Computed values

| Crystal | Space group | Method | DOS at E_F [per eV per atom] |
|---|---|---|---|
| gray tin (elemental tin) | - | r2SCAN meta-GGA | 0.015 |
| Sr3Au4In7 | C2/m, No. 12 | r2SCAN meta-GGA | 0.41 |